Simulation summary

Compound  Space group  Case  Functional  Remark  Result
NiSi2  Fm-3m  -1.5% biaxial strain in the (110) plane  HSE06  -  computed band gap 0.00 eV
rhombohedral Mo3Cr3Si2  R-3, No. 148  at 5 GPa  SevenNet-0 (machine-learned potential)  -  average volume per atom 13.1 Å3/atom
monoclinic CrCuKCl6  C2, No. 5  -  r2SCAN+U+rVV10  -  average volume per atom 25.2 Å3/atom
rutile (TiO2)  -  O_i, under the most favorable growth conditions for the defect  r2SCAN with HSE06 band edges  further charges may be stable  ΔH_f (E_F = E_VBM + E_g/2) 3.24 eV